DFT results

Crystal; Space group; Case; Functional; Remark; Result; experimental value
TaPd; P4/nmm; -3% biaxial strain in the (001) plane; r2SCAN; -; cell volume per atom 16.1 Å^3/atom; -
tetragonal La3Nb2P2N4; I4/mmm; -; r2SCAN; -; "P 3p orbital occupancy per atom 3.7; occupied P 3p band center relative to the Fermi level -2.65 eV; N 2p orbital occupancy per atom 4.0; occupied N 2p band center relative to the Fermi level -3.60 eV"; -
rock salt magnesia; -; thulium dopant on a magnesium site; r2SCAN with HSE06 band edges; further charges may be stable; "number of unpaired non-4f electrons (q = +1) 0.00; number of unpaired non-4f electrons (q = 0) 1"; -
tetragonal Hf7Bi; I4/mmm; -; r2SCAN; -; "plasma energy 2.96 eV; r.m.s. Fermi speed 2.88 ×10⁵ m/s; product of resistivity and mean free path 17.9 ×10⁻¹⁶ Ω m²; ωp,min 2.63 eV; highest plasma frequency ωp in any direction 3.12 eV; ρ × λ (best axis) 16.5 ×10⁻¹⁶ Ω m²"; -
monoclinic ScHf2Fe4Si4; C2/m; -; r2SCAN; -; DOS(EF) 0.21 per eV per atom; -
cubic diamond (carbon); -; -; HSE06; -; lattice parameter a 3.545 Å; a = 3.567 Å (diamond, 298 K, recovered after high-pressure laser heating, powder XRD)
Y4Zr3O12; P-1; -; r2SCAN; -; bandgap (r2SCAN, SOC not included) 4.76 eV; -
tetragonal RuPtNi3Al5; P4mm; (110) face, 8.4 Å thick; vdW-DF2; doubtful: it includes the strain energy of another functional's geometry; surface energy per unit area 1.05 J/m²; -
Zr3Rh2PdZn3; P-62m; -; r2SCAN; -; compression modulus 148 GPa; -
YSi3; I4/mmm; interstitial Cl; r2SCAN; -; "relaxation volume of one Cl interstitial 32.5 Å^3; net spin moment change of the simulation cell after inserting one chlorine atom 0.00 μB"; -
tetragonal TaPt2Ag; P4/mmm; cell parameters taken from HfPt2Ag; PBEsol; -; "DOS within ~0.2 eV of EF 0.642 states/eV per atom; average Fermi velocity 4.063 10⁵ m/s; free-carrier plasma energy averaged over all directions 4.516 eV; Drude ħω_p (ab-plane component) 4.576 eV; intraband plasma frequency ωp (E ∥ c) 4.394 eV; ⟨ρλ⟩ (orientational average) 11.51 10⁻¹⁶ Ω m²"; -
monoclinic MgTi4S8; C2/m; -; r2SCAN; -; "imaginary part of the dielectric constant due to interband transitions at 0.5 eV 2.1; imaginary part of the dielectric constant due to interband transitions at 0.75 eV 0.46; imaginary part of the dielectric constant due to interband transitions at 1 eV 1.0; imaginary part of the dielectric constant due to interband transitions at 1.25 eV 7.1; imaginary part of the dielectric constant due to interband transitions at 1.5 eV 7.0; imaginary part of the dielectric constant due to interband transitions at 2 eV 8.6"; -
Fr2MoOI5; I4mm; -4.5% uniaxial strain along [110]; PBEsol; not the ground state; magnetization M 0.11 Bohr magnetons per atom; -
orthorhombic CsHgScSe3; Cmcm; -; r2SCAN+rVV10; -; calculated smallest same-k valence-to-conduction gap with SOC 1.67 eV; -
hexagonal MgMoN2; P6_3mc; -; PBEsol; doubtful: the gap is so narrow that the bands may be crossed or inverted; calculated min. direct gap 1.238 eV; -
trigonal TlPbYCl6; P-31c; -; r2SCAN shifted to the HSE06 gap with spin–orbit coupling; -; "n⊥c (λ = 589 nm) 1.96; refractive index nc at 589 nm 1.90"; -